Computed values

r2SCAN shifted to the HSE06 gap predicts that K2PuO4(O2) (C2/m) has a refractive index at long wavelengths of 1.75, an electronic permittivity of 3.07, a refractive index at 589 nm of 1.81, a birefringence at long wavelengths of 0.251, a birefringence at 589 nm of 0.247 and an onset of direct absorption at 1 per μm of 2.91 eV.
HSE06 + spin-orbit coupling predicts that the GaSb/AlxGa1−xSb (x = 0.6875) heterojunction grown on GaSb(001) has an electron barrier from the first layer into the second of 0.442 eV, a hole barrier from the first layer into the second of 0.304 eV, a calculated first layer's gap of 0.589 eV and a calculated second layer's gap of 1.335 eV.
r2SCAN gives RhFrF6 (No. 148) a nearest neighbours (Rh–F) of 1.87 Å and a nearest neighbours (Fr–F) of 3.17 Å.
r2SCAN+rVV10 gives ordered Sn0.25Si0.75Te (No. 160) a calculated band gap of 0.09 eV.
r2SCAN gives RhHf3 (No. 63) (lattice parameters set to Ti3Rh values) a bulk modulus of 284 GPa.
r2SCAN gives ordered Ni3Sn0.75Si0.25 (No. 123) a magnetisation of 0.036 T and a spin polarisation at Fermi level of -46 %.
r2SCAN predicts that GaPtMg2Ba (No. 123) has a reflectance (450 nm) of 51 %, a reflectance (550 nm) of 48 %, a reflectance (633 nm) of 46 % and a reflectance (650 nm) of 45 %.
r2SCAN+rVV10 predicts that Ca2SnS4 (Pnma) has a rms displacement at 298 K (S, a) of 0.120 Å, a rms displacement at 298 K (S, b) of 0.120 Å and a rms displacement at 298 K (S, c) of 0.107 Å.
r2SCAN predicts that ZrGaF5 (No. 15) has an electron mass (along c) of 1.6 m_e.
r2SCAN gives Zr2Gd2O7 (No. 12) (600 K) a median free path (heat carriers) of 14 nm, a median speed (heat carriers) of 2.8 km/s and a median lifetime (heat carriers) of 4.9 ps.
r2SCAN+rVV10 gives TiW2CrN2 (P4mm) a density of states within about 0.2 eV of the Fermi level of 0.333 states/eV per atom.
r2SCAN predicts that PdNiCaP2 (No. 119) has a formation energy of -0.88 eV/atom.